DFT results

| Crystal | Symmetry | Functional | Result |
|---|---|---|---|
| Bi$_{3}$P$_{6}$Sb$_{5}$Se$_{2}$ | Cm | GGA-PBEsol | conventional cell volume (Z = 2) 775.5 Å³ |
| GePb | P6$_{3}$mc | r²SCAN | conventional cell volume 127.4 Å³; number of atoms in the cell 4; volume per atom 31.84 Å³ |
| GeSiTi | C2/m | GGA-PBEsol | conventional cell volume 356.2 Å³; number of formula units Z 8 |
| AsLiO$_{6}$Zr$_{2}$ | P4/mmm | MACE-MPA-0 (machine-learned potential) | conventional cell volume 141.2 Å³; number of atoms in the cell 10 |
| Ge$_{2}$HfTi | Cmmm | optB86b-vdW | conventional cell volume 139.6 Å³; number of formula units Z 2 |
| ScTe | P63/mmc | r²SCAN | conventional cell volume 204.0 Å³; number of atoms in the cell 8; volume per atom 25.50 Å³ |
| Mn$_{3}$Pb | P4mm | r²SCAN | conventional cell volume 71.51 Å³; number of formula units Z 1; volume per atom 17.88 Å³ |
| Ga$_{6}$S$_{6}$SeTe$_{2}$ | C2/m | rev-vdW-DF2 | conventional cell volume 633.2 Å³; number of formula units Z 2 |